Computed values

[MS1] YScIn2N4 (space group Pmm2): formation energy = -0.78 eV per atom
[PET-MAD-S 1.6+D3(BJ) (machine-learned potential)] orange HgI2 (space group I41/amd), 2D form, 2-layer: cleavage energy = 0.25 J/m²